## hafnium oxide [Pbcn, orthorhombic]
r2SCAN + SOC results
valence spin splitting: 0.00 meV
valence spin splitting coefficient α: 0.00 eV Å
conduction spin splitting: 0.00 meV
conduction spin splitting coefficient α: 0.00 eV Å

## LiB2AsO6 [R-3, rhombohedral]
r2SCAN + SOC results
valence spin splitting: 0.00 meV
valence spin splitting coefficient α: 0.00 eV Å
conduction spin splitting: 0.00 meV
conduction spin splitting coefficient α: 0.00 eV Å

## C11H15N3O3 [P21]
r2SCAN + SOC results
valence spin splitting: 0.00 meV
conduction spin splitting: 1 meV

## YLuO3 [C2, monoclinic]
r2SCAN + SOC results
valence spin splitting: 10 meV
valence spin splitting coefficient α: 0.10 eV Å
conduction spin splitting: 0.00 meV

## Au2KCs [Amm2, orthorhombic]
r2SCAN + SOC results
valence spin splitting: 160 meV
conduction spin splitting: 48 meV

## TlRbGeO3 [P-1, triclinic]
r2SCAN + SOC results
valence spin splitting: 0.00 meV
valence spin splitting coefficient α: 0.00 eV Å
conduction spin splitting: 0.00 meV
conduction spin splitting coefficient α: 0.00 eV Å

## Si3CCl8 [P-1, triclinic]
r2SCAN + SOC results
valence spin splitting: 0.00 meV
valence spin splitting coefficient α: 0.00 eV Å
conduction spin splitting: 0.00 meV
conduction spin splitting coefficient α: 0.00 eV Å

## AuAgS2 [P2_1/c, monoclinic]
r2SCAN + SOC results
valence spin splitting: 0.00 meV
valence spin splitting coefficient α: 0.00 eV Å
conduction spin splitting: 0.00 meV
conduction spin splitting coefficient α: 0.00 eV Å

## MgLiKBr4 [P2_1/m, monoclinic]
r2SCAN + SOC results
valence spin splitting: 0.00 meV
valence spin splitting coefficient α: 0.00 eV Å
conduction spin splitting: 0.00 meV
conduction spin splitting coefficient α: 0.00 eV Å

## Zr3Ni3Sb4 [I-43d]
r2SCAN + SOC results
valence spin splitting: 4 meV
conduction spin splitting: 0.00 meV

## Sr3Po2Se [P-3m1, trigonal]
r2SCAN + SOC results
valence spin splitting: 0.00 meV
valence spin splitting coefficient α: 0.00 eV Å
conduction spin splitting: 0.00 meV
conduction spin splitting coefficient α: 0.00 eV Å

## BaNa2SiS4 [I-42m, tetragonal]
r2SCAN + SOC results
valence spin splitting: 0.00 meV
conduction spin splitting: 0.00 meV

## CoSeCl [P3m1, trigonal]
r2SCAN + SOC results
valence spin splitting: 61 meV
conduction spin splitting: 6 meV

## W2GaLiO8 [P2/c, monoclinic]
r2SCAN + SOC results
valence spin splitting: 0.00 meV
valence spin splitting coefficient α: 0.00 eV Å
conduction spin splitting: 0.00 meV
conduction spin splitting coefficient α: 0.00 eV Å

## Hg3K2Ge2Se8 [Aea2, orthorhombic]
r2SCAN + SOC results
valence spin splitting: 0.00 meV
valence spin splitting coefficient α: 0.26 eV Å
conduction spin splitting: 0.00 meV
conduction spin splitting coefficient α: 0.11 eV Å

## C7H9FO3 [P2_12_12_1, orthorhombic]
r2SCAN + SOC results
valence spin splitting: 0.00 meV
conduction spin splitting: 0.00 meV

## AlSbO3 [P2_12_12_1, orthorhombic]
r2SCAN + SOC results
valence spin splitting: 13 meV
conduction spin splitting: 9 meV

## B2 potassium bromide
r2SCAN + SOC results
valence spin splitting: 0.00 meV
valence spin splitting coefficient α: 0.00 eV Å
conduction spin splitting: 0.00 meV
conduction spin splitting coefficient α: 0.00 eV Å

## HgCaSrAs2 [Cmc2_1, orthorhombic]
r2SCAN + SOC results
valence spin splitting: 0.00 meV
valence spin splitting coefficient α: 0.18 eV Å
conduction spin splitting: 0.00 meV
conduction spin splitting coefficient α: 0.23 eV Å

## Li10N3At [P-6m2, hexagonal]
r2SCAN + SOC results
valence spin splitting: 10 meV
conduction spin splitting: 0.00 meV

## Ra3As2S8 [P-3m1]
r2SCAN + SOC results
valence spin splitting: 0.00 meV
valence spin splitting coefficient α: 0.00 eV Å
conduction spin splitting: 0.00 meV
conduction spin splitting coefficient α: 0.00 eV Å

## AuLu3O6 [P-1, triclinic]
r2SCAN + SOC results
valence spin splitting: 0.00 meV
valence spin splitting coefficient α: 0.00 eV Å
conduction spin splitting: 0.00 meV
conduction spin splitting coefficient α: 0.00 eV Å

## PaLiF6 [R-3, rhombohedral]
r2SCAN + SOC results
valence spin splitting: 0.00 meV
valence spin splitting coefficient α: 0.00 eV Å
conduction spin splitting: 0.00 meV
conduction spin splitting coefficient α: 0.00 eV Å

## IrPSeS3 [C2/m]
r2SCAN + SOC results
valence spin splitting: 0.00 meV
valence spin splitting coefficient α: 0.00 eV Å
conduction spin splitting: 0.00 meV
conduction spin splitting coefficient α: 0.00 eV Å